Computed values

crystal & theory & remark & result \\
\hline
orthorhombic Cu$_{3}$Sn(100) on an orthorhombic Cu$_{2}$GeTe$_{3}$(121) substrate & r²SCAN+rVV10 & - & work of separation 1.05 J/m²; shortest distance across 2.41 Å; contact potential 0.368 eV \\
cubic YPt$_{3}$(100) on a cubic LaMg(100) substrate, lattice match 2 & r²SCAN+rVV10 & - & work of separation 4.30 J/m²; shortest distance across 2.87 Å; contact potential 2.81 eV \\
cubic Ag(100) on an orthorhombic BaZnOS(010) substrate & r²SCAN+rVV10 & this method failed a lab check: work of separation & work of separation 0.781 J/m² \\
Pnma SrRuO3(010) on Fm-3m Co2FeAl(100) & r²SCAN+rVV10 & - & work of separation 4.47 J/m²; shortest distance across 1.79 Å; contact potential 0.89 eV \\
cubic Li(111) on a tetragonal CuAl$_{2}$(110) substrate & r²SCAN+rVV10 & - & work of separation 2.10 J/m²; shortest distance across 2.53 Å; contact potential -1.55 eV \\
P63/mmc Pt2B(10-10) on Pm-3m PbTiO3(100) & r²SCAN+rVV10 & this method failed a lab check: work of separation & work of separation 1.60 J/m² \\
Fm-3m Pd(100) on I4/mmm NbGa3(001) & r²SCAN+rVV10 & - & work of separation 4.77 J/m²; shortest distance across 2.57 Å; contact potential 0.584 eV \\
cubic PdAs$_{2}$(110) on a cubic BAs(110) substrate & r²SCAN+rVV10 & this method failed a lab check: work of separation & work of separation 1.65 J/m² \\
F-43m ZnSe(111)B on R3m InSe(0001), fit 2 & r²SCAN+rVV10 & - & work of separation 0.430 J/m²; shortest distance across 2.47 Å; interface dipole 0.617 eV \\
orthorhombic GeAsSe(001) on a trigonal SrSb$_{2}$O$_{6}$(10$\bar{1}$2) substrate & r²SCAN+rVV10 & - & work of separation 0.39 J/m²; shortest distance across 2.80 Å; interface dipole -0.95 eV \\
cubic Ir(111) on a rhombohedral PtCoO$_{2}$(0001) substrate & r²SCAN+rVV10 & - & work of separation 6.18 J/m²; shortest distance across 2.74 Å; contact potential 0.27 eV \\
rhombohedral MoB$_{2}$(10$\bar{1}$4) on an orthorhombic Ba$_{3}$P$_{4}$(010) substrate & r²SCAN+rVV10 & this method failed a lab check: work of separation & work of separation 1.62 J/m² \\
Ag(111) in contact with Nb-terminated 211 MAX-type Nb$_{2}$AlC(0001) & r²SCAN+rVV10 & - & work of separation 3.25 J/m²; work of adhesion (at most twice the metal's surface energy) 2.48 J/m²; contact angle 0 degrees; spacing 2.49 Å \\
trigonal ZrS$_{2}$(0001) on a rhombohedral Bi$_{2}$Se$_{3}$(0001) substrate & r²SCAN+rVV10 & - & work of separation 0.245 J/m²; shortest distance across 3.41 Å; interface dipole 0.140 eV \\
orthorhombic KNbO$_{3}$(010) on an orthorhombic YFeO$_{3}$(001) substrate & r²SCAN+rVV10 & - & work of separation 2.39 J/m²; shortest distance across 2.02 Å; interface dipole 0.28 eV \\
Pnma LaYO3(100) on F-43m InP(110) & r²SCAN+rVV10 & - & work of separation 1.37 J/m²; shortest distance across 2.12 Å; interface dipole -0.85 eV \\
orthorhombic BaZnOS(010) on an orthorhombic InSbS$_{3}$(001) substrate & r²SCAN+rVV10 & - & work of separation 0.33 J/m²; shortest distance across 2.85 Å; interface dipole -0.21 eV \\
Zn(0001) in contact with MoN-terminated δ-MoN-type MoN(11$\bar{2}$0) & r²SCAN+rVV10 & - & work of separation 2.02 J/m²; work of adhesion (at most twice the metal's surface energy) 1.15 J/m²; contact angle 0 degrees; spacing 2.17 Å \\
orthorhombic NdRhO$_{3}$(001) on an orthorhombic BaTiO$_{3}$(010) substrate & r²SCAN+rVV10 & - & work of separation 3.09 J/m²; shortest distance across 2.03 Å \\
cubic CdS(110) on an orthorhombic MgTe$_{2}$O$_{5}$(110) substrate, lattice match 2 & r²SCAN+rVV10 & - & work of separation 0.542 J/m²; shortest distance across 2.39 Å; interface dipole 0.673 eV \\
Rh(111) in contact with Ta-terminated ε-Fe2N-type Ta$_{2}$N(0001) & r²SCAN+rVV10 & this method failed its lab check & work of separation 6.41 J/m²; work of adhesion (at most twice the metal's surface energy) 5.34 J/m²; contact angle 0 degrees \\
cubic NbO(110) on an orthorhombic YGe(010) substrate & r²SCAN+rVV10 & - & work of separation 2.13 J/m²; shortest distance across 2.18 Å; contact potential -0.0236 eV \\
cubic Nb$_{3}$Ge(111) on a hexagonal Ru(0001) substrate & r²SCAN+rVV10 & - & work of separation 4.36 J/m²; shortest distance across 2.47 Å; contact potential -1.48 eV \\
hexagonal TaB$_{2}$(0001) on an orthorhombic Ca$_{2}$Ga$_{2}$O$_{5}$(110) substrate & r²SCAN+rVV10 & this method failed a lab check: work of separation & work of separation 1.83 J/m² \\